First-principles data

With r²SCAN, we obtain for ordered ZnGe$_{0.5}$Si$_{0.5}$N$_2$ [I$\bar{4}$2m, no. 121] a one-dimensional rms displacement of Zn atoms at 0 K of 0.039 Å, a one-dimensional rms displacement of Ge atoms at 0 K of 0.033 Å, a one-dimensional rms displacement of Si atoms at 0 K of 0.039 Å and a one-dimensional rms displacement of N atoms at 0 K of 0.048 Å.

Calculations on T-phase Mg$_3$Mn$_2$Al$_{18}$ with r²SCAN yield a one-dimensional rms displacement of Mg atoms at 0 K of 0.064 Å, a one-dimensional rms displacement of Mn atoms at 0 K of 0.041 Å and a one-dimensional rms displacement of Al atoms at 0 K of 0.054 Å.

With r²SCAN, we obtain for BaMgO$_2$ [Cmcm, no. 63] a one-dimensional rms displacement of Ba atoms at 0 K of 0.037 Å, a one-dimensional rms displacement of Mg atoms at 0 K of 0.048 Å and a one-dimensional rms displacement of O atoms at 0 K of 0.062 Å.

With r²SCAN+rVV10, we obtain for YBi$_2$Cu$_2$O$_4$Se$_2$ [I4/mmm, no. 139] a one-dimensional rms displacement of Y atoms at 0 K of 0.036 Å, a one-dimensional rms displacement of Bi atoms at 0 K of 0.030 Å, a one-dimensional rms displacement of Cu atoms at 0 K of 0.050 Å, a one-dimensional rms displacement of O atoms at 0 K of 0.056 Å and a one-dimensional rms displacement of Se atoms at 0 K of 0.044 Å.

Calculations on Ni$_2$MnSnO$_6$ [R3, no. 146] with r²SCAN+U yield a one-dimensional rms displacement of Ni atoms at 0 K of 0.038 Å, a one-dimensional rms displacement of Mn atoms at 0 K of 0.034 Å, a one-dimensional rms displacement of Sn atoms at 0 K of 0.029 Å and a one-dimensional rms displacement of O atoms at 0 K of 0.051 Å.

Calculations on Sr2MgRhO6 [I4/m] with r²SCAN yield a one-dimensional rms displacement of Sr atoms at 0 K of 0.042 Å, a one-dimensional rms displacement of Mg atoms at 0 K of 0.048 Å, a one-dimensional rms displacement of Rh atoms at 0 K of 0.029 Å and a one-dimensional rms displacement of O atoms at 0 K of 0.061 Å.

Calculations on BaMg$_2$V$_2$O$_8$ [I4$_1$/acd, no. 142] with r²SCAN yield a one-dimensional rms displacement of Ba atoms at 0 K of 0.037 Å, a one-dimensional rms displacement of Mg atoms at 0 K of 0.051 Å, a one-dimensional rms displacement of V atoms at 0 K of 0.037 Å and a one-dimensional rms displacement of O atoms at 0 K of 0.058 Å.

Calculations on ZrTa(PO$_4$)$_3$ [R3c, no. 161] with r²SCAN yield a one-dimensional rms displacement of Zr atoms at 0 K of 0.033 Å, a one-dimensional rms displacement of Ta atoms at 0 K of 0.027 Å, a one-dimensional rms displacement of P atoms at 0 K of 0.040 Å and a one-dimensional rms displacement of O atoms at 0 K of 0.063 Å.

Calculations on triiron tetraoxide (Fe$_3$O$_4$) [Cmcm, no. 63] with r²SCAN+U yield a one-dimensional rms displacement of Fe atoms at 0 K of 0.042 Å and a one-dimensional rms displacement of O atoms at 0 K of 0.055 Å.

With r²SCAN, we obtain for MnCoIrSi [F-43m] a one-dimensional rms displacement of Mn atoms at 0 K of 0.037 Å, a one-dimensional rms displacement of Co atoms at 0 K of 0.039 Å, a one-dimensional rms displacement of Ir atoms at 0 K of 0.028 Å and a one-dimensional rms displacement of Si atoms at 0 K of 0.047 Å.

With r²SCAN, we obtain for Ag$_2$HgSiS$_4$ [Pmn2$_1$, no. 31] a one-dimensional rms displacement of Ag atoms at 0 K of 0.057 Å, a one-dimensional rms displacement of Hg atoms at 0 K of 0.049 Å, a one-dimensional rms displacement of Si atoms at 0 K of 0.049 Å and a one-dimensional rms displacement of S atoms at 0 K of 0.054 Å.

Calculations on B2 W$_{0.5}$Mo$_{0.5}$ with r²SCAN yield a one-dimensional rms displacement of W atoms at 0 K of 0.026 Å and a one-dimensional rms displacement of Mo atoms at 0 K of 0.029 Å.

With r²SCAN+U, we obtain for Cu$_2$NiMn$_3$O$_8$ [R$\bar{3}$m, no. 166] a one-dimensional rms displacement of Cu atoms at 0 K of 0.044 Å, a one-dimensional rms displacement of Ni atoms at 0 K of 0.038 Å, a one-dimensional rms displacement of Mn atoms at 0 K of 0.036 Å and a one-dimensional rms displacement of O atoms at 0 K of 0.053 Å.

Calculations on Bi2Te [P-3m1] with r²SCAN+rVV10 yield a one-dimensional rms displacement of Bi atoms at 0 K of 0.039 Å and a one-dimensional rms displacement of Te atoms at 0 K of 0.042 Å.

Calculations on dolomite-type SrSn(BO3)2 [R-3] with r²SCAN yield a one-dimensional rms displacement of Sr atoms at 0 K of 0.041 Å, a one-dimensional rms displacement of Sn atoms at 0 K of 0.031 Å, a one-dimensional rms displacement of B atoms at 0 K of 0.052 Å and a one-dimensional rms displacement of O atoms at 0 K of 0.057 Å.

Calculations on monoclinic LiYO$_2$ with r²SCAN yield a one-dimensional rms displacement of Li atoms at 0 K of 0.089 Å, a one-dimensional rms displacement of Y atoms at 0 K of 0.035 Å and a one-dimensional rms displacement of O atoms at 0 K of 0.057 Å.

Calculations on CdBeS$_2$ [Pmc2$_1$, no. 26] with r²SCAN yield a one-dimensional rms displacement of Cd atoms at 0 K of 0.043 Å, a one-dimensional rms displacement of Be atoms at 0 K of 0.070 Å and a one-dimensional rms displacement of S atoms at 0 K of 0.049 Å.

With r²SCAN, we obtain for C-type diterbium trioxide a one-dimensional rms displacement of Tb atoms at 0 K of 0.029 Å and a one-dimensional rms displacement of O atoms at 0 K of 0.054 Å.

Calculations on Ru$_3$IrO$_8$ [Immm, no. 71] with r²SCAN yield a one-dimensional rms displacement of Ru atoms at 0 K of 0.028 Å, a one-dimensional rms displacement of Ir atoms at 0 K of 0.023 Å and a one-dimensional rms displacement of O atoms at 0 K of 0.049 Å.

With r²SCAN, we obtain for sodium trithiophosphate (Na$_3$POS$_3$) [Cmc2$_1$, no. 36] a one-dimensional rms displacement of Na atoms at 0 K of 0.077 Å, a one-dimensional rms displacement of P atoms at 0 K of 0.048 Å, a one-dimensional rms displacement of O atoms at 0 K of 0.062 Å and a one-dimensional rms displacement of S atoms at 0 K of 0.061 Å.

With r²SCAN+U, we obtain for CaCoGe2O6 [C2/c] a one-dimensional rms displacement of Ca atoms at 0 K of 0.048 Å, a one-dimensional rms displacement of Co atoms at 0 K of 0.041 Å, a one-dimensional rms displacement of Ge atoms at 0 K of 0.035 Å and a one-dimensional rms displacement of O atoms at 0 K of 0.057 Å.

With r²SCAN+U, we obtain for caesium hexafluoronickelate(IV) (Cs$_2$NiF$_6$) [Fm$\bar{3}$m, no. 225] a one-dimensional rms displacement of Cs atoms at 0 K of 0.048 Å, a one-dimensional rms displacement of Ni atoms at 0 K of 0.045 Å and a one-dimensional rms displacement of F atoms at 0 K of 0.070 Å.

With r²SCAN+rVV10, we obtain for B1 rubidium iodide a one-dimensional rms displacement of Rb atoms at 0 K of 0.059 Å and a one-dimensional rms displacement of I atoms at 0 K of 0.054 Å.

Calculations on ScCrTeO$_6$ [P$\bar{3}$1c, no. 163] with r²SCAN+U yield a one-dimensional rms displacement of Sc atoms at 0 K of 0.041 Å, a one-dimensional rms displacement of Cr atoms at 0 K of 0.035 Å, a one-dimensional rms displacement of Te atoms at 0 K of 0.027 Å and a one-dimensional rms displacement of O atoms at 0 K of 0.052 Å.